compound, symmetry, system, method, remark, result, lab value
CaNbO3(OH), Pca21, -, r2SCAN, without LO-TO splitting, top optical phonon 3360 cm-1, -
CsCl-type ScCu, -, -, PBEsol, doubtful, mean Grüneisen parameter at 300 K 1.571, -
NaLuO₂, "C2/c, no. 15", -, r2SCAN, -, density 7.42 g/cm³; energy above competing phases -144 meV/atom; cohesive energy 5.81 eV/atom, -
NaCoGeO4, P21/m, -, r2SCAN, -, density 4.69 g/cm³; energy above competing phases -34 meV/atom; cohesive energy 4.75 eV/atom, -
Y3CNF2, R3m, -, r2SCAN, -, density 5.32 g/cm³; energy above competing phases 35 meV/atom; cohesive energy 6.24 eV/atom, -
MgLiBi, "P4/nmm, no. 129", -, rev-vdW-DF2, doubtful, lowest optical phonon at the zone centre (negative if imaginary) -148.8 cm⁻¹, -
Zr₅Sn₃H, "P6₃/mcm, no. 193", -, r2SCAN, -, largest atomic moment 0.12 μB; magnetisation 0.05 T; size of the spin polarisation at Fermi level 19 %; lead of parallel spins over the best other order 6 meV per magnetic atom, -
ZrOs₃, "Pm3̄m, no. 221", -, r2SCAN, -, energy of formation -0.02 eV/atom, -
alpha-RbCrCl₃, -, -, PBE, -, energy of formation -1.40 eV/atom, -
LaSc(BO₃)₂, "P3̄1c, no. 163", -, PBE, -, density 4.14 g/cm³; cohesive energy 7.00 eV/atom, -
RbPbI₂Br, "Pmmm, no. 47", pressure: 6 GPa, PBE0@PBE, -, calculated band gap 2.31 eV, -
GeBrCl, "Cmc2₁, no. 36", -, rev-vdW-DF2, -, net moment 0.00 μB/atom, -
Ca₅Rh₉Si₄, "P6̄m2, no. 187", -, r2SCAN, -, net moment 0.00 μB/atom, -
TlFeCrF6, P42/mmc, -, r2SCAN+U, -, net moment 0.78 μB/atom, -
Lu3Ta2O9(OH), Pc, -, r2SCANh, -, calculated band gap 4.90 eV, -
Li₂TlPb, "Fm3̄m, no. 225", -, r2SCAN, -, energy of formation -0.28 eV/atom, -
B2 PdCu, "Pm3̄m, no. 221", "(110) facet, 10.5 Å slab", PBE, -, work function 5.03 eV, -
Sc₄HgF₂, "P3̄m1, no. 164", -, r2SCAN, -, volume 19.6 Å³/atom, -
defect chalcopyrite ZnGa₂Te₄, -, -, r2SCAN, -, density 5.51 g/cm³; energy above competing phases -16 meV/atom; cohesive energy 2.79 eV/atom, density 5.5 g/cm³
AgB₆S₃, "R3̄, no. 148", -, PBE, -, density 3.74 g/cm³; energy above competing phases 41 meV/atom; cohesive energy 5.09 eV/atom, -
MgMn₅Te₈, "P3̄m1, no. 164", -, HSE06, -, calculated band gap 0.30 eV, -
"WS₂ grown at 1100 °C with anion share 0.92, incorporating 25% MoS₂ and 10^20.5 niobium atoms per cm³", -, -, VASP (PBEsol with hybrid band edges), -, log10 of the holes per cm³ 20.50; acceptor level 0.184 eV; supersaturation -0.0526 eV, -
VIBr₂, "Ama2, no. 40", -, r2SCAN+rVV10, -, energy of formation -0.98 eV/atom, -
Mg₃V₂O₅, "R3̄m, no. 166", -, r2SCAN, -, calculated least direct gap 2.15 eV, -